WC gives Li2YLuF8 [I-4] a volume of the conventional unit cell of 282.7 Å³ and a number of formula units Z of 2. SevenNet-0 (machine-learned potential) predicts that ZrCu2Si2 [I4/mmm] has a volume of the unit cell of 145.4 Å³, a number of atoms in the cell of 10 and a volume per atom of 14.54 Å³. HSE06 gives Ti5IrGa2 [I4/mmm] a volume of the unit cell of 246.1 Å³ and a number of atoms in the cell of 16. r²SCAN predicts that Cs3AlS3 [C2/m] has a volume of the unit cell of 988.7 Å³ and a number of formula units Z of 4. GGA-PBE predicts that Mn5CuSb2 [I4/mcm] has a unit cell volume (Z = 4) of 495.0 Å³. GGA-PBE gives TiTaVSi6 [P2] a cell volume (Z = 1) of 125.5 Å³ and a volume per atom of 13.94 Å³. MACE-MPA-0 (machine-learned potential) predicts that ScAl3O6 [Cm] has a conventional cell volume (Z = 2) of 198.0 Å³ and a volume per atom of 9.901 Å³. r²SCAN gives Au2Cu [I4/mmm] a conventional cell volume of 93.39 Å³, a number of formula units Z of 2 and a volume per atom of 15.56 Å³.